Calculations on scandium vanadium oxide (ScVO₃) (R3̄) with GW (G0W0@r²SCAN) yield a separation of the spin-resolved valence band edges Ev↑ and Ev↓ of 3.48 eV, an abs(E_CBM↑ − E_CBM↓) of 1.04 eV, a Z(VBM) of 0.62 and a quasiparticle weight at the conduction band minimum of 0.65.